crystal	space group	theory	remark	result
Y₄Pt₃Zn	No. 25	r2SCAN	-	unit-cell volume (8 atoms) 179.4 Å³
RhPtZnGa	Pmmm	MS0	-	cell volume 54.64 Å³; number of formula units Z 1
AuBiTe₂	No. 166	PBEsol	-	volume of the unit cell (hexagonal axes) 330.4 Å³; number of formula units Z 3
Ag₃Ga₂P₃	No. 81	r²SCAN+rVV10	-	conventional cell volume 1530 Å³; number of atoms in the cell 80
Sc₂MoS	No. 166	PBEsol	-	unit cell volume (hexagonal axes, 12 atoms) 214.0 Å³; volume per atom 17.84 Å³
Sb4S3Te3	Cm	rev-vdW-DF2	-	unit cell volume (20 atoms) 565.2 Å³; volume per atom 28.26 Å³
SrCuSi	No. 187	SevenNet-0 (machine-learned potential)	-	unit-cell volume 68.86 Å³; number of atoms in the cell 3; volume per atom 22.95 Å³
HfTiGeSi₃	No. 5	PBEsol	-	unit cell volume 182.6 Å³; number of atoms in the cell 12
FeIr₃	No. 221	PBEsol	doubtful	unit cell volume (4 atoms) 52.50 Å³
Y₃InS₆	No. 146	HSE06	-	volume of the conventional unit cell (hexagonal axes, Z = 3) 733.2 Å³; volume per atom 24.44 Å³
Zn₂GeSiN₄	No. 121	PBEsol	-	conventional cell volume 171.1 Å³; number of formula units Z 2; volume per atom 10.69 Å³
SrLaCu₃	No. 63	r2SCAN	-	volume of the conventional unit cell (Z = 4) 484.4 Å³; volume per atom 24.22 Å³
CaSbS₂Br	No. 12	rev-vdW-DF2	-	conventional cell volume 530.7 Å³; number of formula units Z 4; volume per atom 26.53 Å³
InGaSeTe	No. 156	PET-MAD-S 1.6+D3(BJ) (machine-learned potential)	-	cell volume V 117.4 Å³; number of formula units Z 1
wolframite-type ScTaO₄	-	SevenNet-0 (machine-learned potential)	-	conventional cell volume 144.0 Å³; number of atoms in the cell 12
Ag3TlTiS4	P-43m	vdW-DF3-opt2	-	unit cell volume 228.8 Å³; number of atoms in the cell 9; volume per atom 25.42 Å³
Ba₃Pd₆Al₂	No. 229	r2SCAN	-	unit cell volume 991.8 Å³; number of formula units Z 4
Nb₄WTe₂S₂	No. 8	r²SCAN+rVV10	-	conventional cell volume (Z = 2) 333.9 Å³
Rb2AmTe3O12	R-3m	r2SCAN	-	conventional cell volume (hexagonal axes) 869.9 Å³; number of formula units Z 3; volume per atom 16.11 Å³
SnSSe	No. 164	vdW-DF3-opt2	-	unit cell volume 146.6 Å³; number of formula units Z 2
ordered GaSb₀.₅As₀.₅	No. 8	PET-OMAD-S (machine-learned potential)	-	unit-cell volume 619.6 Å³; number of atoms in the cell 24
V3Co2	C2/c	MACE-MPA-0 (machine-learned potential)	-	unit cell volume (Z = 4) 241.4 Å³
HfPt2Au	P4/mmm	r2SCAN	-	unit-cell volume 68.40 Å³; number of formula units Z 1
BiMg₂O₂(AsO₄)	No. 62	r2SCAN	-	volume of the unit cell (40 atoms) 521.2 Å³